Calculated properties

monoclinic CsAu(N3)4 (#15) by r²SCAN → energy separation between the two highest valence bands 0.00 eV
orthorhombic silver metasilicate (Ag2SiO3) (#19) by r²SCAN → energy separation between the two highest valence bands 0.00 eV
orthorhombic K3GaBi2 (#72) by r²SCAN+rVV10 → energy separation between the two highest valence bands 0.00 eV
monoclinic SrP2 (#14) by r²SCAN → energy separation between the two highest valence bands 0.21 eV
C14H10BrN3O3S (P-1) by r²SCAN+rVV10 → energy separation between the two highest valence bands 0.02 eV
monoclinic Li2Pb2US6 (#12) by r²SCAN+rVV10 → energy separation between the two highest valence bands 0.30 eV
monoclinic RbHgAuS2 (#13) by r²SCAN+rVV10 → energy separation between the two highest valence bands 0.55 eV
trigonal Mg2SCl2 (#164) by r²SCAN+rVV10 → energy separation between the two highest valence bands 0.00 eV
trigonal Nb3SBr6Cl (#156) by r²SCAN+rVV10 → energy separation between the two highest valence bands 0.00 eV
orthorhombic KTl2CdCl5 (#71) by r²SCAN+rVV10 → energy separation between the two highest valence bands 0.61 eV
triclinic C12H11BrN2O (#2) by r²SCAN+rVV10 → energy separation between the two highest valence bands 0.11 eV
orthorhombic BeIBr (#46) by r²SCAN+rVV10 → energy separation between the two highest valence bands 0.18 eV
triclinic CsVH2Br8 (#2) by r²SCAN+rVV10 → energy separation between the two highest valence bands 0.02 eV
tetragonal aluminum arsenate (AlAsO4) (#82) by r²SCAN → energy separation between the two highest valence bands 0.00 eV
monoclinic silver permanganate (AgMnO4) (#14) by r²SCAN → energy separation between the two highest valence bands 0.00 eV
monoclinic Ac5As2O10Cl (#12) by r²SCAN → energy separation between the two highest valence bands 0.04 eV
orthorhombic K2NaInAs2 (#72) by r²SCAN+rVV10 → energy separation between the two highest valence bands 0.05 eV
monoclinic Na2ZnPH (#11) by r²SCAN → energy separation between the two highest valence bands 0.25 eV
monoclinic Sr2P2S6 (#14) by r²SCAN → energy separation between the two highest valence bands 0.00 eV
triclinic Sr2Bi4Ti5O18 (#1) by r²SCAN → energy separation between the two highest valence bands 0.02 eV
CdTe (R-3m) by r²SCAN+rVV10 → energy separation between the two highest valence bands 0.00 eV
Bi2GeSe4 (R3m) by r²SCAN+rVV10 → energy separation between the two highest valence bands 0.95 eV
monoclinic C13H17NO4S (#4) by r²SCAN+rVV10 → energy separation between the two highest valence bands 0.00 eV
Ca2PbZrO6 (R3) by r²SCAN → energy separation between the two highest valence bands 0.00 eV
zinc aluminate spinel by r²SCAN → energy separation between the two highest valence bands 0.00 eV
orthorhombic Ba2Ta2O7 (#63) by r²SCAN → energy separation between the two highest valence bands 0.00 eV
Cu2CdSnSe2S2 (C2) by r²SCAN → energy separation between the two highest valence bands 0.01 eV
tetragonal FrNaF2 (#129) by r²SCAN → energy separation between the two highest valence bands 0.00 eV
orthorhombic barium ditelluride (BaTe2) (#62) by r²SCAN+rVV10 → energy separation between the two highest valence bands 0.33 eV
CaAg2S2 (P-3m1) by r²SCAN → energy separation between the two highest valence bands 0.00 eV
trigonal La3Al2RhO9 (#164) by r²SCAN → energy separation between the two highest valence bands 0.00 eV
cubic strontium magnesium tungstate (Sr2MgWO6) (#225) by r²SCAN → energy separation between the two highest valence bands 0.00 eV